Computed values

Al3Ni12Ge (P4/mmm); DFT (r2SCAN); ΔE_hull: 1 meV/atom; atomization energy per atom: 4.78 eV/atom; DOS(E_F): 0.59 per eV per atom; unenhanced Sommerfeld coefficient γ: 22.2 mJ/(mol K²); volumetric mass density: 8.11 g/cm³
Ir12Fe3Mn (P4/mmm); DFT (r2SCAN); ΔE_hull: 27 meV/atom; atomization energy per atom: 6.54 eV/atom; DOS(E_F): 0.79 per eV per atom; unenhanced Sommerfeld coefficient γ: 29.9 mJ/(mol K²); volumetric mass density: 19 g/cm³; E_form (SOC): -0.131 eV/atom
InLi8O6 (R-3); DFT (r2SCAN); ΔE_hull: 59 meV/atom; atomization energy per atom: 3.99 eV/atom; DOS(E_F): 0.46 per eV per atom; unenhanced Sommerfeld coefficient γ: 16.5 mJ/(mol K²); volumetric mass density: 3.30 g/cm³
AlNi9As2 (P4/mmm); DFT (r2SCAN); ΔE_hull: 41 meV/atom; atomization energy per atom: 4.51 eV/atom; DOS(E_F): 0.46 per eV per atom; unenhanced Sommerfeld coefficient γ: 13.0 mJ/(mol K²); volumetric mass density: 8.81 g/cm³
Zr2PdGa2 (P4/mbm); DFT (r2SCAN); ΔE_hull: 12 meV/atom; atomization energy per atom: 5.00 eV/atom; DOS(E_F): 0.42 per eV per atom; unenhanced Sommerfeld coefficient γ: 5.00 mJ/(mol K²); volumetric mass density: 7.91 g/cm³
AuCuSb2 (Amm2); DFT (r2SCAN); ΔE_hull: 89 meV/atom; atomization energy per atom: 3.06 eV/atom; DOS(E_F): 0.29 per eV per atom; unenhanced Sommerfeld coefficient γ: 2.72 mJ/(mol K²); volumetric mass density: 9.00 g/cm³; E_form (SOC): 0.037 eV/atom
Sn3Ag3Ca (R-3); DFT (r2SCAN); ΔE_hull: 102 meV/atom; atomization energy per atom: 3.07 eV/atom; DOS(E_F): 0.22 per eV per atom; unenhanced Sommerfeld coefficient γ: 3.57 mJ/(mol K²); volumetric mass density: 7.23 g/cm³; E_form (SOC): -0.139 eV/atom
ZnNi2Hf3 (P4/mmm); DFT (r2SCAN); ΔE_hull: 100 meV/atom; atomization energy per atom: 5.29 eV/atom; DOS(E_F): 0.86 per eV per atom; unenhanced Sommerfeld coefficient γ: 12.18 mJ/(mol K²); volumetric mass density: 12.1 g/cm³; E_form (SOC): -0.320 eV/atom
Fe9Hf2La (R-3m); DFT (r2SCAN); ΔE_hull: 66 meV/atom; atomization energy per atom: 4.95 eV/atom; DOS(E_F): 0.52 per eV per atom; unenhanced Sommerfeld coefficient γ: 14.6 mJ/(mol K²); volumetric mass density: 9.29 g/cm³; E_form (SOC): -0.069 eV/atom
NiMgY (C2/m); DFT (r2SCAN); ΔE_hull: 15 meV/atom; atomization energy per atom: 3.77 eV/atom; DOS(E_F): 0.67 per eV per atom; unenhanced Sommerfeld coefficient γ: 4.77 mJ/(mol K²); volumetric mass density: 4.63 g/cm³
RhY2P (Amm2); DFT (r2SCAN); ΔE_hull: 95 meV/atom; atomization energy per atom: 5.54 eV/atom; DOS(E_F): 0.16 per eV per atom; unenhanced Sommerfeld coefficient γ: 1.52 mJ/(mol K²); volumetric mass density: 6.17 g/cm³
Al3Ni4Ti (P4/mmm); DFT (r2SCAN); ΔE_hull: 24 meV/atom; atomization energy per atom: 4.89 eV/atom; DOS(E_F): 0.53 per eV per atom; unenhanced Sommerfeld coefficient γ: 10.00 mJ/(mol K²); volumetric mass density: 6.21 g/cm³
CrGeTe6 (C2/m); r2SCAN+rVV10; ΔE_hull: 128 meV/atom; atomization energy per atom: 2.91 eV/atom; DOS(E_F): 0.32 per eV per atom; unenhanced Sommerfeld coefficient γ: 6.08 mJ/(mol K²); volumetric mass density: 6.23 g/cm³; E_form (SOC): -0.060 eV/atom
LaRh2IrAl4 (R-3m); DFT (r2SCAN); ΔE_hull: 98 meV/atom; atomization energy per atom: 5.46 eV/atom; DOS(E_F): 0.35 per eV per atom; unenhanced Sommerfeld coefficient γ: 6.48 mJ/(mol K²); volumetric mass density: 7.64 g/cm³; E_form (SOC): -0.913 eV/atom
CuTc3Ce2 (C2/m); DFT (r2SCAN); ΔE_hull: 0.0 meV/atom; atomization energy per atom: 5.23 eV/atom; DOS(E_F): 1.03 per eV per atom; unenhanced Sommerfeld coefficient γ: 14.64 mJ/(mol K²); volumetric mass density: 9.86 g/cm³
ZnCdNaF6 (P42nm); DFT (r2SCAN); ΔE_hull: 42 meV/atom; atomization energy per atom: 3.33 eV/atom; DOS(E_F): 0.29 per eV per atom; unenhanced Sommerfeld coefficient γ: 6.12 mJ/(mol K²); volumetric mass density: 4.37 g/cm³
In2Au15Sr2 (R-3m); DFT (r2SCAN); ΔE_hull: 31 meV/atom; atomization energy per atom: 3.48 eV/atom; DOS(E_F): 0.38 per eV per atom; unenhanced Sommerfeld coefficient γ: 16.9 mJ/(mol K²); volumetric mass density: 14.38 g/cm³; E_form (SOC): -0.334 eV/atom
Y2AgZn7 (P-4m2); DFT (r2SCAN); ΔE_hull: 34 meV/atom; atomization energy per atom: 2.47 eV/atom; DOS(E_F): 0.49 per eV per atom; unenhanced Sommerfeld coefficient γ: 11.6 mJ/(mol K²); volumetric mass density: 6.82 g/cm³
SnZnNi14 (P4/mmm); DFT (r2SCAN); ΔE_hull: 36 meV/atom; atomization energy per atom: 4.40 eV/atom; DOS(E_F): 1.06 per eV per atom; unenhanced Sommerfeld coefficient γ: 40.2 mJ/(mol K²); volumetric mass density: 9.32 g/cm³; E_form (SOC): -0.029 eV/atom
GaPd4Ca2Ge3 (P-4m2); DFT (r2SCAN); ΔE_hull: 29 meV/atom; atomization energy per atom: 4.23 eV/atom; DOS(E_F): 0.47 per eV per atom; unenhanced Sommerfeld coefficient γ: 11.1 mJ/(mol K²); volumetric mass density: 7.04 g/cm³
Cr4NbZr (F-43m); DFT (r2SCAN); ΔE_hull: 156 meV/atom; atomization energy per atom: 4.19 eV/atom; DOS(E_F): 0.55 per eV per atom; unenhanced Sommerfeld coefficient γ: 7.74 mJ/(mol K²); volumetric mass density: 7.57 g/cm³
AlRuNiSc (Pmmm); DFT (r2SCAN); ΔE_hull: 8 meV/atom; atomization energy per atom: 5.32 eV/atom; DOS(E_F): 0.20 per eV per atom; unenhanced Sommerfeld coefficient γ: 1.92 mJ/(mol K²); volumetric mass density: 6.80 g/cm³
AmNa3Sb2 (P-3m1); r2SCAN+rVV10; ΔE_hull: 46 meV/atom; atomization energy per atom: 2.60 eV/atom; DOS(E_F): 0.45 per eV per atom; unenhanced Sommerfeld coefficient γ: 6.36 mJ/(mol K²); volumetric mass density: 5.66 g/cm³; E_form (SOC): -0.674 eV/atom
Hf5N4 (I4/m); DFT (r2SCAN); ΔE_hull: 43 meV/atom; atomization energy per atom: 7.37 eV/atom; DOS(E_F): 0.44 per eV per atom; unenhanced Sommerfeld coefficient γ: 9.27 mJ/(mol K²); volumetric mass density: 13.62 g/cm³; E_form (SOC): -1.700 eV/atom